Within DFT-r2SCAN, a 2H delafossite AgInO2(10-10) slab (AgO2 termination above 2 In, from the bulk band edges) is found to have a surface ionization energy of 5.88 eV. an AgBi3O4Br2(1 1 0) slab [Amm2] (3.9 Å film) was studied in vdW-DF3-opt1, where its surface ionization energy equals 6.28 eV. Within DFT-r2SCAN, an Ag3NSeO3(11-20) slab [R3c] (Ag termination above O, from the bulk band edges) is found to have a surface ionization energy of 5.46 eV. Within DFT-r2SCAN, a Mg3WO6(11-20) slab [R-3] (O termination above Mg, from the bulk band edges) is found to have a surface ionization energy of 7.21 eV. Within r²SCAN+rVV10, the (001) surface of AuIn5Te8 [C2] (ending in InTe2 over Te, from the bulk band edges) is found to have a surface ionization energy of 4.79 eV. Within DFT-r2SCAN, a KBi2CuS4(1 3 0) slab [Cmc2_1] (Cu termination above K, from the bulk band edges) is found to have a surface ionization energy of 4.27 eV. Within DFT-HSE06, an ordered ZnGeAs0.5P1.5(1 1 -1) slab [C2] (ZnGeP2 termination above ZnGeAsP, from the bulk band edges) is found to have a surface ionization energy of 5.51 eV. a CuBe2AlO4(10-10) slab [P-3m1] was studied in DFT-r2SCAN, where its surface ionization energy equals 4.43 eV. The (10-11) surface of rhombohedral YOF [R-3m] (ending in F over Y, from the bulk band edges) was studied in DFT-r2SCAN, where its surface ionization energy equals 7.47 eV. Within r²SCAN+rVV10, a CsBiTe2(10-14) slab [R-3m] is found to have a surface ionization energy of 4.46 eV. a monoclinic CaGa2O4(1 0 0) slab (O termination above Ca, from the bulk band edges) was studied in DFT-HSE06, where its surface ionization energy equals 7.80 eV. a SrC2-II(1 1 -1) slab (Sr termination above C, from the bulk band edges) was studied in DFT-HSE06, where its surface ionization energy equals 4.47 eV. an alpha-quartz-type GaAsO4(01-12) slab [P3_121] (O termination above O, from the bulk band edges) was studied in DFT-HSE06, where its surface ionization energy equals 9.60 eV. Within DFT-r2SCAN, an ordered Ge0.5Si0.5O2(1 0 0) slab [I-4] is found to have a surface ionization energy of 8.60 eV. Bi at the Pt position (site 4 of 4) in a sheet of ordered PtS0.75Se1.25 (8.33% Bi) was studied in DFT-HSE06 (remark: doubtful), where its ionization energy equals 5.47 eV. a clinopyroxene NaGe2VO6(1 1 0) slab (GeO termination above O, from the bulk band edges) was studied in r²SCAN+U, where its surface ionization energy equals 5.79 eV. Within r²SCAN+D3(BJ), a free-standing 2D crystal of HfSnPtSe6 [R3] (2 layers) is found to have a surface ionization energy of 6.03 eV. Within DFT-r2SCAN, a BaC2O2N2(10-110) slab [R-3c] (O termination above N, from the bulk band edges) is found to have a surface ionization energy of 6.25 eV. a Li2CuO2(0 1 1) slab [Immm] (Li termination above O, from the bulk band edges) was studied in DFT-HSE06, where its surface ionization energy equals 4.26 eV. Within DFT-HSE06, an Ag5BiO4(0 1 0) slab [P2_1/c] (half a layer of Ag termination above O, from the bulk band edges) is found to have a surface ionization energy of 5.19 eV. Within DFT-HSE06, a Rb2AgCl3(1 0 1) slab [Pnma] (Ag termination above 2 Cl, from the bulk band edges) is found to have a surface ionization energy of 6.95 eV. Within DFT-HSE06, a CdC12N2H10Br2(0 1 -1) slab [P-1] (H termination above Br, from the bulk band edges) is found to have a surface ionization energy of 6.29 eV. a SrTi(BO3)2(0001) slab [R-3] (half a layer of Sr termination above BO3, from the bulk band edges) was studied in DFT-r2SCAN, where its surface ionization energy equals 4.81 eV. Within r²SCAN+D4, an ordered Hg0.6Zn0.4Te(11-20) slab [R3m] (9.0 Å film) is found to have a surface ionization energy of 5.26 eV. a Cs3NiF7(1 0 0) slab [P4/mbm] (Cs termination above F, from the bulk band edges) was studied in DFT-HSE06, where its surface ionization energy equals 7.07 eV. a RaB2O4(01-15) slab [R-3] was studied in r²SCAN+rVV10, where its surface ionization energy equals 5.23 eV. The (111) surface of half-Heusler TiCoAs [F-43m] (ending in Ti over Co, from the bulk band edges) was studied in DFT-r2SCAN, where its surface ionization energy equals 4.13 eV. a HfSe3(1 0 0) slab [P2_1/m] (Se termination above Se and Hf, from the bulk band edges) was studied in r²SCAN+rVV10, where its surface ionization energy equals 5.23 eV. Within DFT-HSE06, a pyrochlore Y2Ru2O7(1 0 0) slab (half a layer of Y2Ru2 termination above O, from the bulk band edges) is found to have a surface ionization energy of 4.43 eV. A free-standing 2D crystal of RhSbSe4 [C2/m] (3 layers) was studied in N12, where its surface ionization energy equals 5.20 eV. The (100) surface of NaBa4Sb3O12 [Im-3m] (ending in half a plane of Ba4O2 over O, from the bulk band edges) was studied in DFT-r2SCAN, where its surface ionization energy equals 4.29 eV. a V2Te9(0 1 0) slab [C2/c] (3 Te termination above 2 Te, from the bulk band edges) was studied in r²SCAN+rVV10, where its surface ionization energy equals 4.85 eV.